Calculated properties

lithium tetrasilicate (R3̄, rhombohedral) by r²SCAN+rVV10 -> unit-cell volume (hexagonal axes, Z = 9) 1850 Å³
Mo₂CrNiN (molybdenum chromium nickel nitride) (P4/mmm, tetragonal) by MACE-MPA-0 (machine-learned potential) -> volume of the unit cell 62.48 Å³, number of atoms in the cell 5, volume per atom 12.50 Å³
TaNb₂P₃ (tantalum niobium phosphide) (P6̄m2, hexagonal) by DFT (PBE) -> cell volume V 96.32 Å³, number of atoms in the cell 6
Pb₃GeSi₆ (R3m, rhombohedral) by PET-MAD-S 1.6 (machine-learned potential) -> volume of the conventional unit cell (hexagonal axes) 786.7 Å³, number of formula units Z 3, volume per atom 26.22 Å³
Ag₂CuRuO₄ (silver copper ruthenium oxide) (P2/m, monoclinic) by r²SCANh -> unit cell volume 101.0 Å³, number of atoms in the cell 8
RbLiCdTe2 (I-4m2) by SCAN -> cell volume 324.1 Å³, number of atoms in the cell 10
HfK₂TeO₆ (Fm3̄m, cubic) by SevenNet-l3i5 (machine-learned potential) -> conventional cell volume (40 atoms) 527.5 Å³
Cd₃S₂Te (Imm2, orthorhombic) by r2SCAN meta-GGA -> volume of the unit cell 340.0 Å³, number of formula units Z 2, volume per atom 28.33 Å³
intermetallic TaRhCoCu (F4̄3m, cubic) by HISS -> cell volume 209.0 Å³, number of formula units Z 4, volume per atom 13.07 Å³
SrBa2Te3 (P-3m1) by HSE06 hybrid DFT -> volume of the conventional unit cell (6 atoms) 248.9 Å³
intermetallic Ru₂RhNiAl₄ (P4mm, tetragonal) by r2SCAN meta-GGA -> unit cell volume (Z = 1) 103.3 Å³
FrTl5Br6 (C2/m) by r²SCAN+rVV10 -> cell volume V 909.1 Å³, number of formula units Z 2, volume per atom 37.88 Å³
Ca₂La₂Mn₂O₉ (calcium lanthanum manganese oxide) (P321, trigonal) by HSE06 hybrid DFT -> conventional cell volume (45 atoms) 581.4 Å³
ZrHf₂S₄Te₂ (C2/m, monoclinic) by HSE06+D3 -> unit cell volume (18 atoms) 471.6 Å³
LaCsGe₂Br₈ (P1̄, triclinic) by r²SCAN+rVV10 -> unit cell volume (12 atoms) 444.8 Å³
columbite nickel niobate by r²SCAN+U -> unit-cell volume 403.2 Å³, number of atoms in the cell 36